Calculated properties

When GeSb3 in R-3m is calculated with PBEsol, the unit cell volume (hexagonal axes, Z = 6) is 655.3 Å³.
We ran r2SCAN on Br6K5Rb in Cm and found that its volume of the unit cell (24 atoms) is 890.3 Å³ and its volume per atom is 37.10 Å³.
We ran r2SCAN on BaS2 in C2/c and found that its cell volume is 357.6 Å³, its number of formula units Z is 4 and its volume per atom is 29.80 Å³.
We ran r²SCAN+rVV10 on AgMnSe2 in P-3m1 and found that its volume of the unit cell is 79.85 Å³ and its number of formula units Z is 1.
We ran r2SCAN on KNa2RbS3SeZr in Cm (remark: doubtful: the cells may differ in a second way, such as a distortion that only some of them made, so their differences needn't come from the stated change) and found that its cell volume V (18 atoms) is 648.1 Å³.
When hexagonal perovskite Ba5Nb4O15 is calculated with r²SCANh, the volume of the unit cell (24 atoms) is 343.4 Å³ and the volume per atom is 14.31 Å³.
We ran r2SCAN on LaMgSn6 in P4/mmm and found that its unit-cell volume is 212.3 Å³ and its number of formula units Z is 1.
When AsAuPb in P3m1 is calculated with r2SCAN, the cell volume (Z = 1) is 73.40 Å³ and the volume per atom is 24.47 Å³.
We ran r2SCAN on Ba6H26Mg7 in Immm and found that its unit cell volume is 1025 Å³ and its number of atoms in the cell is 78.
When A15 V3Sn in Pm-3n is calculated with PBEsol, the unit cell volume (Z = 2) is 117.5 Å³.
When Al2BiP in I-42d is calculated with MS-PBEl, the cell volume V (Z = 4) is 414.2 Å³ and the volume per atom is 25.89 Å³.
We ran r²SCAN+rVV10 on Li8N6O20 in C2/c and found that its conventional cell volume is 1255 Å³ and its number of formula units Z is 4.
When ordered PbS0.25Se0.75 in P4/mmm is calculated with r2SCAN, the cell volume V is 229.6 Å³, the number of atoms in the cell is 8 and the volume per atom is 28.70 Å³.
When Mn3SeTe3Zn in P3m1 is calculated with PET-OMat-S (machine-learned potential), the unit cell volume (8 atoms) is 239.5 Å³.
We ran PET-MAD-S 1.6 (machine-learned potential) on AgI5Na4 in Immm and found that its unit cell volume (20 atoms) is 639.4 Å³.
We ran r2SCAN on ordered Zr0.75Ti0.25N in Pm-3m and found that its cell volume V (8 atoms) is 92.16 Å³.
When Al4Mg3N8Zn3 in C2 is calculated with PBEsol, the unit-cell volume is 402.5 Å³, the number of formula units Z is 2 and the volume per atom is 11.18 Å³.
We ran PBEsol on LaMn2Sn2 in I4/mmm (remark: not the ground state) and found that its volume of the unit cell (Z = 2) is 223.8 Å³ and its volume per atom is 22.38 Å³.
When L12 NiPt3 in Pm-3m is calculated with r2SCAN, the unit-cell volume is 57.17 Å³, the number of formula units Z is 1 and the volume per atom is 14.29 Å³.
When ordered Mo0.5W0.5Ir2Al in P4/mmm is calculated with PET-MAD-S 1.6 (machine-learned potential), the cell volume is 113.6 Å³ and the number of atoms in the cell is 8.
We ran SevenNet-l3i5 (machine-learned potential) on ScTaFeCo in P4mm and found that its unit cell volume (4 atoms) is 59.32 Å³.
When FeNbO2Se2 in Cmmm is calculated with PBEsol (remark: not the ground state), the unit cell volume is 186.7 Å³ and the number of formula units Z is 2.
We ran BLYP+D3 on orthorhombic MgGeN2 in Pna21 and found that its unit cell volume (Z = 4) is 198.3 Å³ and its volume per atom is 12.39 Å³.
When ordered HgPb2Se0.5Te2.5 in P3m1 is calculated with HSE06, the unit cell volume is 499.3 Å³ and the number of atoms in the cell is 12.